Simulation summary

r2SCAN+rVV10 run on Pb7GdTh7CmCl48 (P3) finished: unit cell volume = 1972 Å³, number of atoms in the cell = 64
PBE+D3(BJ) run on tungsten vanadium molybdenum oxide WV2MoO10 (No. 81) finished: unit cell volume = 189.2 Å³, number of atoms in the cell = 14
PET-OMat-S (machine-learned potential) run on Hf2IrPd intermetallic (No. 63) finished: cell volume V = 296.0 Å³, number of formula units Z = 4
DFT-PBE run on wurtzite carborundum finished: conventional cell volume = 42.00 Å³, number of formula units Z = 2, volume per atom = 10.50 Å³
DFT-r2SCAN run on ErZnGa intermetallic (No. 186) finished: cell volume V = 115.7 Å³, number of formula units Z = 2, volume per atom = 19.28 Å³
r2SCAN+U run on potassium nickel oxide KNiO2 (No. 19) finished: volume of the unit cell = 237.0 Å³, number of atoms in the cell = 16, volume per atom = 14.81 Å³
rigid-ion Morse (force field) run on SnSiGe2O8 (P-1) finished: unit cell volume = 116.7 Å³, number of formula units Z = 1
DFT-PBEsol run on KNaSn2Bi2 (P4mm) finished: volume of the unit cell = 218.1 Å³, number of formula units Z = 1